Calculated properties

When the Sr-Ag-Zn compound Sr2AgZn7 [#115] is calculated with r²SCAN, the net magnetic moment μ is 0.00 μ_B/atom.